formula; space group; theory; remark; result
rock-salt TlCl; Fm-3m; HSEsol; -; net moment per formula unit 0.00 μB
AgFeMo₂O₈; P2/c; r2SCAN meta-GGA; other calculations of this phase find no net moment; magnetic moment 5.00 μB/formula unit
Na₂TiF₆ (disodium hexafluorotitanate); Fddd; r2SCAN meta-GGA; -; net magnetic moment 0.00 μB per formula unit
MnTi₃(PO₄)₆; R3; r2SCAN+U; -; net moment per formula unit 5.00 μB